## In2Pb3O5Se (P4/mmm, tetragonal)
HSE12s results
cell volume: 187.3 Å³
number of atoms in the cell: 11

## In4Sb3P (P-43m, cubic)
DFT-PBE results
unit cell volume: 270.4 Å³
number of formula units Z: 1

## perovskite SrHfS3 (Pnma)
DFT-PBEsol results
volume of the conventional unit cell: 451.9 Å³
number of formula units Z: 4

## Cs2YIO6 (Fm-3m)
r2SCAN+rVV10 results
conventional cell volume: 608.4 Å³
number of formula units Z: 4

## SrLa2Pt3Bi4 (I-42d)
DFT-PBE results
unit cell volume: 1099 Å³
number of formula units Z: 4

## Sc2LiGa (I4/mmm)
DFT-r2SCAN results
volume of the unit cell: 152.9 Å³
number of atoms in the cell: 8
volume per atom: 19.11 Å³

## B6P2AsSb3 (P3m1)
DFT-r2SCAN results
cell volume (12 atoms): 182.1 Å³

## NaSbSe2 (P-1, triclinic)
DFT-r2SCAN results
conventional cell volume: 317.8 Å³
number of formula units Z: 3

## ScAlNb2Te6 (Pmn21)
r2SCAN+rVV10 results
unit-cell volume (Z = 2): 545.8 Å³
volume per atom: 27.29 Å³

## Nb-Mo-Ga compound Nb5MoGa2 (P-4m2, tetragonal)
DFT-r2SCAN results
volume of the unit cell (Z = 1): 134.4 Å³

## Y3Rh2IrIn3 (P-62m)
DFT-r2SCAN results
volume of the conventional unit cell (9 atoms): 191.2 Å³

## orthorhombic Cu2GeSe3 (Imm2, orthorhombic)
DFT-r2SCAN results
unit-cell volume (Z = 2): 258.8 Å³

## PtMn (P4/mmm)
DFT-PBE results
volume of the conventional unit cell: 30.22 Å³
number of atoms in the cell: 2

## Pd (Fm-3m)
DFT-r2SCAN results
cell volume (4 atoms): 59.86 Å³

## MgCuZn2O4 (I-42m)
BEEF-vdW results
unit cell volume (Z = 2): 199.1 Å³

## Zn4SeSTe2 (P-42m, tetragonal)
PET-OMAD-S (machine-learned potential) results
unit cell volume: 193.9 Å³
number of formula units Z: 1
volume per atom: 24.24 Å³

## MoFe2Al (I4/mmm)
EAM (force field) results
remark: doubtful
unit cell volume (8 atoms): 109.3 Å³
volume per atom: 13.66 Å³

## Hf-V-Mn-Os compound HfVMnOs (F-43m, cubic)
SevenNet-0 (machine-learned potential) results
cell volume: 238.9 Å³
number of formula units Z: 4

## magnesium zinc selenide (Mg3ZnSe4) (P-43m, cubic)
DFT-PBEsol results
cell volume V: 201.5 Å³
number of formula units Z: 1
volume per atom: 25.19 Å³

## rhenium iron boride (Re2FeB) (Cmcm, orthorhombic)
DFT-r2SCAN results
volume of the unit cell: 186.6 Å³
number of atoms in the cell: 16

## rocksalt CaTe
DFT-PBEsol results
cell volume V: 250.0 Å³
number of atoms in the cell: 8

## HfTiNbTc (F-43m)
DFT-PBEsol results
cell volume V: 266.7 Å³
number of atoms in the cell: 16

## calcium aluminum telluride (Ca2Al2Te5) (P-3m1, trigonal)
r2SCAN+D3(BJ) results
volume of the conventional unit cell (Z = 1): 293.9 Å³

## Lu-Fe-Sn compound LuFe4Sn (F-43m, cubic)
DFT-r2SCAN results
unit cell volume (Z = 4): 375.8 Å³